Q: What does DFT-r2SCAN give for Mn10Cr2Y (Cmcm, no. 63)?
A: The spontaneous magnetization is 0.87 T and the spin polarization P at the Fermi energy is 10 %.

Task: estimate the r2SCAN+rVV10 result for C17H13CuN3O6 (C2, no. 5).
Answer: spontaneous magnetization 0.031 T

Q: What does DFT-r2SCAN give for Pd3Ni8Fe (Pm, no. 6)?
A: The spontaneous magnetization is 0.81 T and the spin polarization P at the Fermi energy is -70 %.

Task: estimate the DFT-r2SCAN result for Mn2YSe4 (Cmcm, no. 63).
Answer: spontaneous magnetization 0.68 T and spin polarization P at the Fermi energy 100 %